compound & symmetry & case & functional & remark & relative coherence contribution to the lattice thermal conductivity at 300 K (BTE, r2SCAN, one element's mass changed) [%] & four-phonon contribution to the total scattering rate of heat-carrying phonons at 300 K with one element's mass modified (BTE, r2SCAN) [%] & Λ$_{50}$ at 300 K (phonon BTE, r2SCAN, mass of one element changed) [nm] & BTE-calculated LTC along the a axis at 300 K using r2SCAN with one element assigned a different mass [W/m·K] & κ$_{L}$ along b at 300 K (r2SCAN, phonon BTE, modified mass for one element) [W/m·K] & lattice thermal conductivity along the c axis at 300 K (BTE, r2SCAN, one element's mass modified) [W/m·K] \\
\hline
tungsten disulfide & P6$_{3}$/mmc & temperature: 300, mass of: W, mass: 96.0 & Boltzmann equation in r²SCAN+rVV10, with W's mass set to 96 & relaxed again to a volume 8% larger than its try's & 0.03 & 2.1 & 216.9 & 138.31 & 138.31 & 4.62 \\